Crystal & Symmetry & System & Theory & Remark & Result \\
\hline
monoclinic ScCl$_3$·6H$_2$O & P2$_1$/c & - & r²SCAN with spin–orbit coupling & - & valence spin splitting 0.00 meV; valence spin splitting coefficient α 0.00 eV Å; conduction spin splitting 0.00 meV; conduction spin splitting coefficient α 0.00 eV Å \\
MnFe3Ni2Ge2 & Fmmm & - & LDA & - & net magnetic moment 1.10 μB/atom \\
trigonal Fe$_5$Si (0001) & P$\bar{3}$m1 & terminated by a half layer of Si, with Fe beneath & r2SCAN & - & moment within spheres of topmost atoms (Fe) 2.92 μB \\
rhombohedral TmIr$_3$Ge$_7$ & R$\bar{3}$c & - & r2SCAN & - & density 11.33 g/cm³; energy above competing phases 4 meV/atom; states at Fermi level 0.07 per eV per atom \\
triclinic Li$_2$Mg$_2$Si$_4$O$_{11}$ & P$\bar{1}$ & - & r2SCAN & - & shear modulus 48.1 GPa; Young's modulus 121 GPa; Poisson ratio 0.25; density 2.86 g/cm³; hydrostatic bulk modulus 79.4 GPa; universal anisotropy index 2.1 \\
tetragonal In$_2$O$_3$ (indium oxide) & P$\bar{4}$2$_1$c & - & PBEsol & doubtful & static dielectric constant 11.2 \\
monoclinic AgZnAsS$_3$ & Cc & - & r2SCAN & - & isochoric specific heat at 298 K 0.400 J/(g K) \\
trigonal NaHgBiF$_6$ & P3 & - & PBEsol & - & static dielectric constant 21.6 \\
tetragonal Mg$_4$WRh$_5$ & P4/mmm & - & r2SCAN & - & plasma frequency 5.11 eV; rms Fermi velocity 5.31 ×10⁵ m/s; resistivity times mean free path 10.5 ×10⁻¹⁶ Ω m²; lowest plasma frequency 3.65 eV; highest plasma frequency 5.70 eV; resistivity times mean free path along best axis 8.41 ×10⁻¹⁶ Ω m² \\
rhombohedral Pb$_5$Se$_4$Te & R$\bar{3}$m & P = 2 GPa & PET-MAD-S 1.6 (machine-learned potential) & without LO-TO splitting & highest zone-center phonon frequency 165 cm-1 \\
monoclinic La$_6$GeSb$_2$Se$_3$ & C2/m & - & r²SCAN+rVV10 & - & nearest neighbours (La–Ge) 3.05 Å; nearest neighbours (La–Se) 3.08 Å; nearest neighbours (La–Sb) 3.18 Å \\
hexagonal ScNi$_3$Cu$_2$ & P6/mmm & - & r2SCAN & - & reflectance (450 nm) 49 %; reflectance (550 nm) 58 %; reflectance (633 nm) 65 %; reflectance (650 nm) 66 % \\
rhombohedral NaNO$_3$ (sodium nitrate) & R32 & - & GLLB-SC & - & calculated band gap 5.62 eV \\
monoclinic Li$_3$MnTi$_2$S$_6$ & C2/m & - & r2SCAN & - & hole mass (along b) 1.0 m_e; hole mass (at 8° from a) 6.4 m_e; hole mass (at 8° from the normal to the ab plane) 32 m_e \\
orthorhombic Ba$_5$Si$_2$N$_6$ & P2$_1$2$_1$2$_1$ & nitrogen on the silicon site (NSi), on the 4a site, fractional coordinates 0.19, 0.38, 0.15 & HSE06 & - & transition level above valence band (+1/-1) 1.30 eV; transition level below conduction band (+1/-1) 1.17 eV; transition level above valence band (-1/-3) 2.31 eV; transition level below conduction band (-1/-3) 0.16 eV \\
orthorhombic Ir$_{11}$Zn$_6$B$_6$ & Pmmm & - & r2SCAN & - & reflectance (450 nm) 43 %; reflectance (550 nm) 48 %; reflectance (633 nm) 49 %; reflectance (650 nm) 49 % \\